With WC, we obtain for Sr₂ZrRuO₆ (P4/mmm, tetragonal) (remark: another spin order may be lower) a magnetic moment of 1.39 μB per formula unit. With r2SCAN+U, we obtain for Na2CoRuO4 (P2/m) (remark: the magnetic order is undecided) a magnetic moment of 0.00 μB per formula unit.